{"compound": "Rb₂MoO₄", "space_group": "Pnma", "method": "HSE06", "theoretical E_g^dir [eV]": 6.14}
{"compound": "AlSiP", "space_group": "R3m", "method": "r2SCAN+SOC", "900 K intrinsic carrier concentration [cm^-3]": 3.1e+16}
{"compound": "Ce₂YN₃", "space_group": "Immm", "method": "r²SCAN", "formation energy per atom [eV atom⁻¹]": -1.8}
{"compound": "Y(CO₃)₂", "space_group": "I-42d", "method": "r²SCAN", "C–O nearest-neighbor distance [angstrom]": 1.26, "Y–O nearest-neighbor distance [angstrom]": 2.31}
{"compound": "InGa₆P₂As₅", "space_group": "Imm2", "system": "point defect Ge_Ga (site 5 of 6), 1 of 12 replaced", "method": "HSE06", "remark": "doubtful: it includes the strain energy of another functional's geometry", "ΔE_sub [eV]": 1.8}
{"compound": "Mg₂TiRh₄In", "space_group": "P4/mmm", "method": "r²SCAN", "N(E_F) [per eV per atom]": 0.24}
{"compound": "HgBe₂SeTe₂", "space_group": "C222", "method": "r²SCAN", "cell volume per atom [Å³ per atom]": 23}
{"compound": "CoNiCuGe₂", "space_group": "P3m1", "method": "r²SCAN", "bulk modulus K [GPa]": 160}
{"compound": "Pb₆LaO₇Br", "space_group": "Cmcm", "method": "r2SCAN+rVV10", "theoretical E_g^dir [eV]": 2.40, "theoretical fundamental gap including spin–orbit effects [eV]": 2.07}
{"compound": "Ta₉Ir₈AuGa₂Ge₇(001) surface", "space_group": "I-4m2", "method": "r²SCAN", "remark": "may be polar", "surface formation energy [J m⁻²]": 2.2}
{"compound": "OsRuFe₂P₈", "space_group": "C2/m", "method": "r²SCAN", "lowest zone-center optical phonon frequency (negative if imaginary) [cm⁻¹]": 129.2}
{"compound": "C11H10N2O", "space_group": "Cc", "method": "r2SCAN+rVV10", "C11 [GPa]": 37.4, "C12 [GPa]": 10.0, "C13 [GPa]": 6.6, "C22 [GPa]": 27.2, "C23 [GPa]": 5.0, "C33 [GPa]": 21.0}
{"compound": "ZrTa₄Mo₅", "space_group": "P4/mmm", "method": "r²SCAN", "remark": "metallic, and in good metals electrons carry most of the heat", "K/μ": 3.67, "longitudinal elastic wave velocity (v_l) [km s⁻¹]": 4.81, "shear wave velocity [km s⁻¹]": 2.15, "average sound velocity [km s⁻¹]": 2.43, "θ_D [K]": 281, "minimal lattice thermal conductivity (k_min) [W/(m·K)]": 0.77}
{"compound": "La₅Co₂Sb", "space_group": "I4/mcm", "system": "121Sb Mössbauer spectrum", "method": "r²SCAN", "Sb isomer shift relative to InSb [mm/s]": 1.41, "Sb Mössbauer quadrupole coupling constant e²qQ [mm/s]": 0.43, "EFG tensor eigenvalue V_zz for Sb [×10²¹ V/m²]": -0.99, "antimony electric field gradient (EFG) asymmetry parameter": 0.93}
{"compound": "GdBiFe₂O₆(10-14) surface", "space_group": "R3", "method": "r²SCAN", "surface formation energy [J m⁻²]": 1.1}
{"compound": "cubic Y₂O₃(110) surface", "system": "terminated by YO₂ over O, 2 Y, O, YO₂ and YO₃, from the bulk band edges", "method": "HSE06", "VBM depth below vacuum [eV]": 6.0}
{"compound": "Mg₂InPN₄", "space_group": "Pmn2₁", "method": "PBEsol", "Debye temperature (elastic) [K]": 611.4}
{"compound": "P213 RuGe(100) on P42/mnm SnO2(100)", "method": "r2SCAN+rVV10", "ideal work of separation [J m⁻²]": 1.46, "closest atomic contact across the interface [angstrom]": 1.82, "dipole potential step across the interface [eV]": -1.46}
{"compound": "AlₓGa₁₋ₓAs (x = 0.5625)/AlₓGa₁₋ₓAs (x = 0.875) interface, (001) orientation, at the in-plane lattice constant of GaAs", "method": "HSE06+SOC", "conduction band step from Al₀.₅₆₂₅Ga₀.₄₃₇₅As to Al₀.₈₇₅Ga₀.₁₂₅As [eV]": -0.173, "valence band step from Al₀.₈₇₅Ga₀.₁₂₅As to Al₀.₅₆₂₅Ga₀.₄₃₇₅As [eV]": 0.182, "theoretical E_g(Al₀.₅₆₂₅Ga₀.₄₃₇₅As) [eV]": 1.96, "theoretical E_g(Al₀.₈₇₅Ga₀.₁₂₅As) [eV]": 1.96}
{"compound": "amorphous Ge15S47Te38", "method": "r2SCAN with HSE06's shift", "remark": "a learned potential made the glass; this method failed a lab check: Tauc gap, between like materials", "theoretical E_Tauc [eV]": 1.04}
{"compound": "Zr₆NiIn₂", "space_group": "P-62m", "method": "PBEsol", "lowest zone-center optical phonon frequency (negative if imaginary) [cm⁻¹]": 69.20}
{"compound": "BaHg2O3", "space_group": "Immm", "system": "(110) surface", "method": "r²SCAN", "surface formation energy [J m⁻²]": 0.1}
{"compound": "Ti₃V₃Sb₂", "space_group": "R32", "method": "r²SCAN", "titanium 3d density of states at the Fermi energy per eV per titanium atom": 1.33, "vanadium 3d density of states at the Fermi energy per eV per vanadium atom": 1.22, "antimony 5s density of states at the Fermi energy per eV per antimony atom": 0.011, "antimony 5p density of states at the Fermi energy per eV per antimony atom": 0.094}
{"compound": "LiTaO₃(011) surface", "space_group": "Pnma", "system": "terminated by O over a half-occupied layer of Li and TaO", "method": "r²SCAN", "surface formation energy [J m⁻²]": 0.8}